DFT results

At the r2SCAN level, Ca$_3$CoN$_3$ in Cmcm, orthorhombic shows a gap slope with pressure of -3.0 meV/GPa, a theoretical gap slope with log volume of 0.27 eV, a theoretical least direct gap slope with log volume of 0.27 eV, a log moment slope with log volume of 0.31 and a hydrostatic bulk modulus of 92.4 GPa. According to HSE06+SOC, holes in MgIn2SnAs4 in I-42m has a highest power factor over relaxation time (with a coefficient of at least 100 microvolt per K, 300 K) of 6.4 ×10¹⁰ W/(m K² s) and a highest power factor over relaxation time (with a coefficient of at least 100 microvolt per K, 600 K) of 26 ×10¹⁰ W/(m K² s). According to r2SCAN+rVV10, La$_4$ZnSe$_2$S in P2/m, monoclinic has an electrons per atom (filled shells, La 5d) of 2.2, a band centre from the Fermi level (filled shells, La 5d) of -2.39 eV, an electrons per atom (filled shells, La 4f) of 0.2, a band centre from the Fermi level (filled shells, La 4f) of -2.26 eV, an electrons per atom (filled shells, Zn 3d) of 9.9 and a band centre from the Fermi level (filled shells, Zn 3d) of -7.17 eV. According to r2SCAN+rVV10 with HSE06 band edges, a Te self-interstitial in CsNaTe in P4/nmm, tetragonal (remark: further charges may be stable) has a transition level above valence band (0/-2) of 2.26 eV and a transition level below conduction band (0/-2) of 0.64 eV.